Calculated properties

r2SCAN+U+rVV10 run on Fe3TaO7 (iron tantalum oxide) (C2/m) (remark: the magnetic order is undecided) finished: magnetic moment = 5.00 μB/formula unit